First-principles data

- Ca$_8$AgPd$_3$ [P422, #89]: DFT-r2SCAN conventional cell volume 341.4 Å³, number of atoms in the cell 12, volume per atom 28.45 Å³
- LaSF [R$\bar{3}$m, #166]: DFT-r2SCAN conventional cell volume (hexagonal axes) 418.7 Å³, number of formula units Z 6